{"compound": "hexagonal La2O2S", "space_group": "P-3m1", "method": "DFT-r2SCAN", "mass-specific heat capacity at 300 K [J/g·K]": 0.328}
{"compound": "lutetium(III) oxide", "space_group": "Ia-3, cubic", "method": "DFT-r2SCAN", "mass-specific heat capacity at 300 K [J/g·K]": 0.256}